First-principles data

Compound & Space group & Method & Result \\
\hline
Ba$_{2}$Ta$_{3}$Nb$_{12}$O$_{32}$ & R3 & DFT (r2SCAN) & volume of the conventional unit cell (hexagonal axes) 1877 Å³; number of formula units Z 3 \\
Li3CaP2 & Immm & DFT (r2SCAN) & volume of the conventional unit cell (24 atoms) 410.4 Å³; volume per atom 17.10 Å³ \\